[DD-r2SCANH] calcium silicon nitride [I-42d, tetragonal], Bi_{Si}, 1 out of 16: theoretical HOMO-LUMO gap = 2.029 eV, net spin magnetisation per cell = 1 μ_B, maximum atom-resolved spin moment = 0.179 μ_B
[GGA-PBEsol] Mg1 O3 V1 [Cmcm, orthorhombic], Zn_{V}, doped with 12.5% zinc: theoretical HOMO-LUMO gap = 0.000 eV
[vdW-DF-cx] Ba1 Fe2 O8 P2 [R-3, rhombohedral], Sn_{P}, doped with 12.5% tin: theoretical HOMO-LUMO gap = 0.000 eV
[rVV10] Pt1 Se4 Zr1 [C2/m, monoclinic], Pt_{i}×, 36-site supercell: theoretical HOMO-LUMO gap = 0.028 eV
[HSE] Ba1 F6 K1 V1 [P3m1, trigonal]: theoretical HOMO-LUMO gap = 3.640 eV, maximum atom-resolved spin moment = 1.648 μ_B
[HSE] C3 Ge4 Si3 [Cm, monoclinic]: theoretical HOMO-LUMO gap = 0.000 eV
[LC-ωPBE] 2H graphite (carbon), Cl_{C} (site 2 of 2), doped with 2.78% chlorine: theoretical HOMO-LUMO gap = 0.000 eV
[GGA-PBEsol] PdSi3P4 [I-42m], As substituting for Si (site 1 of 2), 1 in 12: theoretical HOMO-LUMO gap = 0.000 eV
[HSE] MgAl2O4 spinel [Fd-3m], Pt substituting for Mg, 1 in 8: theoretical HOMO-LUMO gap = 2.022 eV, net spin magnetisation per cell = 2 μ_B, maximum atom-resolved spin moment = 1.423 μ_B
[r2SCAN+D3(BJ)] As2 Te1 [P-3m1, trigonal]: theoretical HOMO-LUMO gap = 0.000 eV
[HSE] Al3 Ga4 N5 P2 [Cm, monoclinic], Si_{Ga} (site 3 of 4), 1 out of 8: theoretical HOMO-LUMO gap = 0.000 eV
[HSE] Al1 In6 Sb7 [Imm2, orthorhombic], V_{Sb}× (site 1 of 4), 28-site supercell: theoretical HOMO-LUMO gap = 0.000 eV
[TM] As1 Hf2 S7 Ti1 Zr1 [P1, triclinic], long dopant–dopant distance: theoretical HOMO-LUMO gap = 0.000 eV
[SOGGA] kesterite-type CZTSe, Sc_{Cu} (site 1 of 2), 1 out of 10: theoretical HOMO-LUMO gap = 0.000 eV
[HSE] cinnabar CdTe [P3121], Sc substituting for Cd, 1 in 12 (remark: doubtful: a missing or small moment may come from starting with too little spin, or none): theoretical HOMO-LUMO gap = 0.000 eV
[DFT-LDA] Ge1 Na2 Pb1 Se4 [Cm, monoclinic], Pb_{Se}× (site 2 of 3), 32-site supercell: theoretical HOMO-LUMO gap = 0.181 eV